Simulation summary

Compound  Symmetry  Case  Method  Remark  Result
tetragonal Al1 Hf1 N1 Y2  P4/mmm  -  r2SCAN meta-GGA  -  main component Vzz of the EFG tensor at Y -12.1 ×10²¹ V/m²; Y-site field-gradient asymmetry parameter 0.30; main component Vzz of the EFG tensor at Hf -61.3 ×10²¹ V/m²; Hf-site field-gradient asymmetry parameter 0.00; magnitude of the Hf quadrupole coupling constant 4996 MHz; highest nuclear quadrupole resonance frequency of hafnium 1071 MHz
monoclinic ZrO2  P21/c  Cl on O's site next to a vacancy of Zr  r2SCAN meta-GGA  Cl_O–v_Zr can rearrange into a lower defect  (-/3-) transition level above the valence band 1.25 eV